| compound | space group | method | remark | magnetic moment [μB per formula unit] |
|---|---|---|---|---|
| orthorhombic dilithium cuprate (Li₂CuO₂) | Immm | r2SCAN | other calculations of this phase find no net moment | 1.0 |
| monoclinic Sc₂Mn₂Fe₂O₉ | P2₁/c | r2SCAN | - | 0.00 |